- BaCo3(CO3)4 (No. 146): r2SCAN+U volume of the unit cell (hexagonal axes) 661.2 Å³, number of formula units Z 3